When CaTm5MgS8 [P42/mmc] is calculated with r2SCAN, the optical transmission window width above the lowest-energy plasmon is 0.33 eV, the width of the energy window where the principal components of Re ε differ in sign is 0.01 eV, the C* value in CIELAB colour space is 28, the L* is 40, the CIELAB a* is 23 and the b* is 15.